Calculated properties

Formula, Space group, Functional, Result
SrCa2LaCo, P4/mmm, r²SCAN, mean combined spin moment of each Co atom and the polarization it induces 0.58 Bohr magnetons
CsRe(PO4)2, P-3, r²SCAN, mean combined spin moment of each Re atom and the polarization it induces 2 Bohr magnetons
Ca2CrTaO6, "I4/m, tetragonal", r2SCAN+U, mean combined spin moment of each Cr atom and the polarization it induces 3 Bohr magnetons
Sr3CrSn2O9, C2/m, r2SCAN+U, mean combined spin moment of each Cr atom and the polarization it induces 2 Bohr magnetons